Computed values

Formula, Space group, Functional, Result
ScZnSb2, Cm, DFT (r2SCAN), scandium 3d density of states at the Fermi energy per eV per scandium atom 0.51; zinc 3d density of states at the Fermi energy per eV per zinc atom 0.013; antimony 5s density of states at the Fermi energy per eV per antimony atom 0.017; antimony 5p density of states at the Fermi energy per eV per antimony atom 0.44
ZnLuGaSe2STe, P1, HISS, bulk modulus K 27 GPa
TaNi12Si3, P4/mmm, DFT (r2SCAN), ε2^inter(3 eV) 15; ε2^inter(5 eV) 7.9
YB5O9, P2_1/c, DFT (r2SCAN), principal component of the electric field gradient at the yttrium site -5.44 ×10²¹ V/m²; asymmetry parameter η of the Y EFG tensor 0.75